Simulation summary

[r2SCAN] Sc4Pd2Zn in R-3m: imaginary dielectric function ε_2 (interband only) at 3 eV = 7.8, imaginary dielectric function ε_2 (interband only) at 5 eV = 6.2
[r2SCAN] tetragonal Y3La4 in I4/mmm: imaginary dielectric function ε_2 (interband only) at 0.5 eV = 45, imaginary dielectric function ε_2 (interband only) at 0.75 eV = 33, imaginary dielectric function ε_2 (interband only) at 1 eV = 39, imaginary dielectric function ε_2 (interband only) at 1.25 eV = 37, imaginary dielectric function ε_2 (interband only) at 1.5 eV = 29, imaginary dielectric function ε_2 (interband only) at 2 eV = 21
[r2SCAN] orthorhombic CoMnB in Fmmm: imaginary dielectric function ε_2 (interband only) at 3 eV = 16, imaginary dielectric function ε_2 (interband only) at 5 eV = 9.7
[r2SCAN] Ni7In2GaAs2 in C2/m: imaginary dielectric function ε_2 (interband only) at 0.5 eV = 94, imaginary dielectric function ε_2 (interband only) at 0.75 eV = 75, imaginary dielectric function ε_2 (interband only) at 1 eV = 56, imaginary dielectric function ε_2 (interband only) at 1.25 eV = 46, imaginary dielectric function ε_2 (interband only) at 1.5 eV = 31, imaginary dielectric function ε_2 (interband only) at 2 eV = 19
[r2SCAN] Sr2Ag15Zn2 in R-3m: imaginary dielectric function ε_2 (interband only) at 3 eV = 1.9, imaginary dielectric function ε_2 (interband only) at 5 eV = 3.8
[r2SCAN] hexagonal ReUB3 in P63/mmc: imaginary dielectric function ε_2 (interband only) at 3 eV = 20, imaginary dielectric function ε_2 (interband only) at 5 eV = 10
[r2SCAN] orthorhombic PtIrRhV in Pmmm: imaginary dielectric function ε_2 (interband only) at 0.5 eV = 63, imaginary dielectric function ε_2 (interband only) at 0.75 eV = 45, imaginary dielectric function ε_2 (interband only) at 1 eV = 50, imaginary dielectric function ε_2 (interband only) at 1.25 eV = 46, imaginary dielectric function ε_2 (interband only) at 1.5 eV = 45, imaginary dielectric function ε_2 (interband only) at 2 eV = 51
[r2SCAN] tetragonal Mn3V5 in P4/mmm: imaginary dielectric function ε_2 (interband only) at 3 eV = 26, imaginary dielectric function ε_2 (interband only) at 5 eV = 10